First-principles data

- Ag2NpI8 (C2/m): r2SCAN+rVV10 crystal binding energy relative to isolated atoms 2.66 eV/atom, density 5.33 g/cm³, ΔH_f (incl. SOC) -0.564 eV/atom
- Na2Sc2UTe6 (C2/m): r2SCAN+rVV10 crystal binding energy relative to isolated atoms 4.15 eV/atom, density 5.44 g/cm³